Calculated properties

formula, space group, functional, remark, result
ordered Ba₀.₂₅Ca₀.₇₅Se, No. 123, r2SCAN+rVV10, -, phonon cutoff frequency 270 cm^-1; frequency of the uppermost LO branch as q → 0 270 cm^-1; average phonon frequency 131 cm^-1; first-moment Debye temperature 251 K; largest frequency gap in the phonon band structure 0 cm^-1; E_ZPE 24.4 meV/atom
BaSnOTe, Pnma, r2SCAN+rVV10, -, phonon cutoff frequency 578 cm^-1; average phonon frequency 157 cm^-1; first-moment Debye temperature 300 K; largest frequency gap in the phonon band structure 212 cm^-1; E_ZPE 29.1 meV/atom; specific heat capacity at constant volume c_V (T = 298 K) 0.232 J/(g K)
Na2PtC2, P-3m1, r²SCAN, -, phonon cutoff frequency 1862 cm^-1; average phonon frequency 345 cm^-1; first-moment Debye temperature 662 K; largest frequency gap in the phonon band structure 1144 cm^-1; E_ZPE 64.2 meV/atom; specific heat capacity at constant volume c_V (T = 298 K) 0.382 J/(g K)
LaYS₃ (lanthanum yttrium sulfide), No. 11, r²SCAN, -, phonon cutoff frequency 349 cm^-1; frequency of the uppermost LO branch as q → 0 349 cm^-1; average phonon frequency 183 cm^-1; first-moment Debye temperature 352 K; largest frequency gap in the phonon band structure 0 cm^-1; E_ZPE 34.1 meV/atom
Nb2(PO4)3, C2/c, r²SCAN, "may be too low, without LO-TO splitting", phonon cutoff frequency 1112 cm^-1
ScCoB₄, No. 55, r²SCAN, -, phonon cutoff frequency 1007 cm^-1; average phonon frequency 508 cm^-1; first-moment Debye temperature 975 K; largest frequency gap in the phonon band structure 16 cm^-1; E_ZPE 94.5 meV/atom; specific heat capacity at constant volume c_V (T = 298 K) 0.636 J/(g K)
thio-LISICON Li₄GeS₄, -, r²SCAN, -, phonon cutoff frequency 487 cm^-1; frequency of the uppermost LO branch as q → 0 487 cm^-1; average phonon frequency 256 cm^-1; first-moment Debye temperature 491 K; largest frequency gap in the phonon band structure 6 cm^-1; E_ZPE 47.6 meV/atom
Cu₂MnAlSe₄, No. 82, r²SCAN, -, phonon cutoff frequency 344 cm^-1; average phonon frequency 166 cm^-1; first-moment Debye temperature 319 K; largest frequency gap in the phonon band structure 97 cm^-1; E_ZPE 31.0 meV/atom; specific heat capacity at constant volume c_V (T = 298 K) 0.356 J/(g K)